Computed values

r2SCAN+U gives MgV<sub>4</sub>O<sub>10</sub> (space group Amm2) an electron DOS mass m<sub>de</sub> of 9.3 m0, an effective conduction band density of states (300 K) of 7.1e+20 per cm³, an energy offset of the next same-spin conduction band of 0.40 eV, a hole effective mass m<sub>h</sub>* of 12 m0, a m<sub>h</sub>* (DOS) of 12 m0 and a valence band effective density of states N<sub>v</sub> at 300 K of 9.9e+20 per cm³.
r2SCAN+U gives K3CeSb2O6 (space group P-3m1) an electron DOS mass m<sub>de</sub> of 1.5 m0, an effective conduction band density of states (300 K) of 4.4e+19 per cm³, an energy offset of the next same-spin conduction band of 0.88 eV, a separation between E<sub>c</sub>↑ and E<sub>c</sub>↓ of 0.01 eV, a m<sub>h</sub>* (DOS) of 26 m0 and a valence band effective density of states N<sub>v</sub> at 300 K of 3.3e+21 per cm³.
r²SCAN predicts that Ag<sub>2</sub>ZnAlF<sub>7</sub> (space group Imma) has an electron DOS mass m<sub>de</sub> of 0.54 m0, an effective conduction band density of states (300 K) of 9.9e+18 per cm³, an energy separation between the two lowest conduction bands of 3.29 eV, a hole effective mass m<sub>h</sub>* of 27 m0, a m<sub>h</sub>* (DOS) of 21 m0 and a valence band effective density of states N<sub>v</sub> at 300 K of 2.4e+21 per cm³.
r2SCAN+rVV10 gives Sr<sub>5</sub>P<sub>8</sub> (space group C2/m) an electron DOS mass m<sub>de</sub> of 2.1 m0, an effective conduction band density of states (300 K) of 7.5e+19 per cm³, an energy separation between the two lowest conduction bands of 0.22 eV, a hole effective mass m<sub>h</sub>* of 0.76 m0, a m<sub>h</sub>* (DOS) of 1.4 m0 and a valence band effective density of states N<sub>v</sub> at 300 K of 4e+19 per cm³.
r2SCAN+rVV10 predicts that CsDySnI<sub>6</sub> (space group P312) has an electron DOS mass m<sub>de</sub> of 3.0 m0, an effective conduction band density of states (300 K) of 1.3e+20 per cm³, an energy separation between the two lowest conduction bands of 0.17 eV, a hole effective mass m<sub>h</sub>* of 3.7 m0, a m<sub>h</sub>* (DOS) of 4.1 m0 and a valence band effective density of states N<sub>v</sub> at 300 K of 2.1e+20 per cm³.
r2SCAN+U predicts that SrVF5 (space group P21/c) has an electron DOS mass m<sub>de</sub> of 28 m0, an effective conduction band density of states (300 K) of 3.7e+21 per cm³, an energy offset of the next same-spin conduction band of 0.00 eV, a m<sub>h</sub>* (DOS) of 22 m0, a valence band effective density of states N<sub>v</sub> at 300 K of 2.6e+21 per cm³ and an energy offset ΔE to the next same-spin valence band of 0.00 eV.
r2SCAN+rVV10 gives CsRbY<sub>2</sub>Se<sub>4</sub> (space group P-6m2) an electron DOS mass m<sub>de</sub> of 1.3 m0, an effective conduction band density of states (300 K) of 3.6e+19 per cm³, an energy separation between the two lowest conduction bands of 0.24 eV, a hole effective mass m<sub>h</sub>* of 0.93 m0, a m<sub>h</sub>* (DOS) of 3.0 m0 and a valence band effective density of states N<sub>v</sub> at 300 K of 1.3e+20 per cm³.
r2SCAN+rVV10 gives C<sub>7</sub>H<sub>4</sub>N<sub>3</sub>OTl (space group P2<sub>1</sub>/c) an electron DOS mass m<sub>de</sub> of 4.9 m0, an effective conduction band density of states (300 K) of 2.7e+20 per cm³, an energy separation between the two lowest conduction bands of 0.00 eV, a hole effective mass m<sub>h</sub>* of 4.8 m0, a m<sub>h</sub>* (DOS) of 5.8 m0 and a valence band effective density of states N<sub>v</sub> at 300 K of 3.5e+20 per cm³.
r²SCAN gives Na<sub>2</sub>Hg<sub>2</sub>IrO<sub>6</sub> (space group C2/m) an electron DOS mass m<sub>de</sub> of 13 m0, an effective conduction band density of states (300 K) of 1.1e+21 per cm³, an energy offset of the next same-spin conduction band of 0.32 eV, a hole effective mass m<sub>h</sub>* of 14 m0, a m<sub>h</sub>* (DOS) of 14 m0 and a valence band effective density of states N<sub>v</sub> at 300 K of 1.3e+21 per cm³.
r2SCAN+rVV10 gives PrSmCl<sub>3</sub> (space group C2/m) an electron DOS mass m<sub>de</sub> of 4.4 m0, an effective conduction band density of states (300 K) of 2.3e+20 per cm³, an energy separation between the two lowest conduction bands of 0.10 eV, a hole effective mass m<sub>h</sub>* of 2.4 m0, a m<sub>h</sub>* (DOS) of 3.8 m0 and a valence band effective density of states N<sub>v</sub> at 300 K of 1.9e+20 per cm³.
r2SCAN+rVV10 gives C8H8N2O4S2 (space group P-1) an electron DOS mass m<sub>de</sub> of 7.6 m0, an effective conduction band density of states (300 K) of 5.2e+20 per cm³, an energy separation between the two lowest conduction bands of 0.06 eV, a hole effective mass m<sub>h</sub>* of 11 m0, a m<sub>h</sub>* (DOS) of 10 m0 and a valence band effective density of states N<sub>v</sub> at 300 K of 8.5e+20 per cm³.
r²SCAN gives Cs<sub>2</sub>(NH<sub>3</sub>)H<sub>2</sub> (space group Cm) an electron DOS mass m<sub>de</sub> of 2.2 m0, an effective conduction band density of states (300 K) of 8e+19 per cm³, an energy separation between the two lowest conduction bands of 0.51 eV, a hole effective mass m<sub>h</sub>* of 1.6 m0, a m<sub>h</sub>* (DOS) of 1.7 m0 and a valence band effective density of states N<sub>v</sub> at 300 K of 5.5e+19 per cm³.
r²SCAN predicts that Cu<sub>3</sub>Ga<sub>2</sub>(SeO<sub>3</sub>)<sub>6</sub> (space group P2<sub>1</sub>/c) has an electron DOS mass m<sub>de</sub> of 16 m0, an effective conduction band density of states (300 K) of 1.6e+21 per cm³, an energy offset of the next same-spin conduction band of 0.00 eV, a hole effective mass m<sub>h</sub>* of 36 m0, a m<sub>h</sub>* (DOS) of 10 m0 and a valence band effective density of states N<sub>v</sub> at 300 K of 8.2e+20 per cm³.
r2SCAN+rVV10 gives Fr<sub>2</sub>PaI<sub>6</sub> (space group Fm-3m) an electron DOS mass m<sub>de</sub> of 11 m0, an effective conduction band density of states (300 K) of 8.9e+20 per cm³, an energy offset of the next same-spin conduction band of 0.00 eV, a m<sub>h</sub>* (DOS) of 19 m0, a valence band effective density of states N<sub>v</sub> at 300 K of 2.1e+21 per cm³ and an energy offset ΔE to the next same-spin valence band of 1.45 eV.
r2SCAN+rVV10 gives C<sub>8</sub>H<sub>6</sub>EuNO<sub>8</sub> (space group P-1) an electron DOS mass m<sub>de</sub> of 7.2 m0, an effective conduction band density of states (300 K) of 4.9e+20 per cm³, an energy offset of the next same-spin conduction band of 0.00 eV, a separation between E<sub>c</sub>↑ and E<sub>c</sub>↓ of 2.67 eV, a hole effective mass m<sub>h</sub>* of 6.9 m0 and a m<sub>h</sub>* (DOS) of 5.9 m0.
r2SCAN+rVV10 gives K<sub>2</sub>LiIrCl<sub>6</sub> (space group P-3m1) an electron DOS mass m<sub>de</sub> of 3.5 m0, an effective conduction band density of states (300 K) of 1.7e+20 per cm³, an energy separation between the two lowest conduction bands of 0.46 eV, a hole effective mass m<sub>h</sub>* of 2.9 m0, a m<sub>h</sub>* (DOS) of 5.6 m0 and a valence band effective density of states N<sub>v</sub> at 300 K of 3.3e+20 per cm³.
r2SCAN+U gives CuCoF<sub>4</sub> (space group I4/mcm) an electron DOS mass m<sub>de</sub> of 6.0 m0, an effective conduction band density of states (300 K) of 3.7e+20 per cm³, an energy offset of the next same-spin conduction band of 0.00 eV, a separation between E<sub>c</sub>↑ and E<sub>c</sub>↓ of 2.46 eV, a hole effective mass m<sub>h</sub>* of 18 m0 and a m<sub>h</sub>* (DOS) of 13 m0.
r²SCAN gives TlCuGaF<sub>6</sub> (space group C2) an electron DOS mass m<sub>de</sub> of 13 m0, an effective conduction band density of states (300 K) of 1.2e+21 per cm³, an energy offset of the next same-spin conduction band of 3.03 eV, a separation between E<sub>c</sub>↑ and E<sub>c</sub>↓ of 2.92 eV, a hole effective mass m<sub>h</sub>* of 40 m0 and a m<sub>h</sub>* (DOS) of 16 m0.
r²SCAN gives Ca<sub>5</sub>PbS<sub>6</sub> (space group C2/m) an electron DOS mass m<sub>de</sub> of 0.93 m0, an effective conduction band density of states (300 K) of 2.2e+19 per cm³, an energy separation between the two lowest conduction bands of 0.61 eV, a hole effective mass m<sub>h</sub>* of 2.9 m0, a m<sub>h</sub>* (DOS) of 5.3 m0 and a valence band effective density of states N<sub>v</sub> at 300 K of 3e+20 per cm³.
r²SCAN gives wurtzite-derived MgGeN<sub>2</sub> an electron DOS mass m<sub>de</sub> of 0.26 m0, an effective conduction band density of states (300 K) of 3.4e+18 per cm³, an energy separation between the two lowest conduction bands of 2.28 eV, a hole effective mass m<sub>h</sub>* of 1.1 m0, a m<sub>h</sub>* (DOS) of 1.6 m0 and a valence band effective density of states N<sub>v</sub> at 300 K of 5.3e+19 per cm³.
r²SCAN predicts that Y<sub>2</sub>O<sub>2</sub>(CN<sub>2</sub>) (space group P-3m1) has an electron DOS mass m<sub>de</sub> of 0.84 m0, an effective conduction band density of states (300 K) of 1.9e+19 per cm³, an energy separation between the two lowest conduction bands of 1.19 eV, a hole effective mass m<sub>h</sub>* of 3.1 m0, a m<sub>h</sub>* (DOS) of 8.6 m0 and a valence band effective density of states N<sub>v</sub> at 300 K of 6.3e+20 per cm³.
r2SCAN+rVV10 gives Ag<sub>2</sub>ZnBr<sub>2</sub>Cl<sub>2</sub> (space group Pmn2<sub>1</sub>) an electron DOS mass m<sub>de</sub> of 0.33 m0, an effective conduction band density of states (300 K) of 4.9e+18 per cm³, an energy separation between the two lowest conduction bands of 1.52 eV, a hole effective mass m<sub>h</sub>* of 3.7 m0, a m<sub>h</sub>* (DOS) of 4.2 m0 and a valence band effective density of states N<sub>v</sub> at 300 K of 2.2e+20 per cm³.
r²SCAN predicts that Rb<sub>2</sub>SrCdF<sub>6</sub> (space group Fm-3m) has an electron DOS mass m<sub>de</sub> of 0.52 m0, an effective conduction band density of states (300 K) of 9.5e+18 per cm³, an energy separation between the two lowest conduction bands of 3.20 eV, a hole effective mass m<sub>h</sub>* of 1.8 m0, a m<sub>h</sub>* (DOS) of 14 m0 and a valence band effective density of states N<sub>v</sub> at 300 K of 1.3e+21 per cm³.
r2SCAN+U+rVV10 predicts that Ni(NH<sub>3</sub>)<sub>4</sub>(NO<sub>2</sub>)<sub>2</sub> (space group C2/m) has an electron DOS mass m<sub>de</sub> of 5.9 m0, an effective conduction band density of states (300 K) of 3.6e+20 per cm³, an energy offset of the next same-spin conduction band of 0.10 eV, a separation between E<sub>c</sub>↑ and E<sub>c</sub>↓ of 0.07 eV, a hole effective mass m<sub>h</sub>* of 5.8 m0 and a m<sub>h</sub>* (DOS) of 5.3 m0.